Calculated properties

- Ag$_6$PuF$_{12}$ (No. 148): r2SCAN heat of formation -1.90 eV per atom
- Zr$_2$ZnN (No. 63): r2SCAN incompressibility 149 GPa
- LaMg$_2$Ag$_2$In$_2$ (No. 166): r2SCAN heat of formation -0.34 eV per atom
- Co–Ni–Nb glass (63 at.% Co, 23 at.% Ni and 14 at.% Nb): r2SCAN (remark: a learned potential made the glass) harmonic heat capacity at 500 K 0.381 J g⁻¹ K⁻¹, harmonic heat capacity at 600 K 0.384 J g⁻¹ K⁻¹
- Sr$_2$MgGa$_2$ (No. 12): r2SCAN L* value 77, a* 2, colour coordinate b* 0.00, C*$_{ab}$ 2
- Li$_5$Ni$_4$GaTi$_2$O$_{12}$ (No. 5): PBEsol, harmonic softest optical mode frequency at q = 0 in GGA-PBEsol (negative if unstable) 117 cm^-1, highest Γ-point phonon frequency without LO-TO splitting (PBEsol) 663 cm^-1, lowest phonon frequency at cell-doubling q-points (PBEsol, negative if imaginary) 66 cm^-1, PBEsol minimum phonon frequency ω$_{min}$ (negative if imaginary, otherwise set to 0) 0 cm^-1, highest phonon frequency calculated with PBEsol 664 cm^-1, average phonon frequency (PBEsol) 349 cm^-1
- LaCuAu$_4$In$_2$ (No. 166): r2SCAN maximum ρλ over the transport axes 32.9 ×10⁻¹⁶ Ω m²
- CaSc$_2$Te$_4$ (No. 10), at 300 kelvin: r²SCAN+rVV10 median heat-carrier speed in the least thermally conductive direction 1.1 km/s, median phonon scattering time for heat-carrying modes in the direction of poorest heat conduction 20 ps